Crystal & Space group & Theory & Result \\
\hline
Ti2Nb2CuZn & Pmma & r²SCAN & net magnetic moment μ 0.00 μB per atom \\
NaI$_3$O$_8$ & P$\bar{4}$2$_1$m & r²SCAN & density ρ 4.30 g/cm3; atomisation energy per atom 2.72 eV/atom \\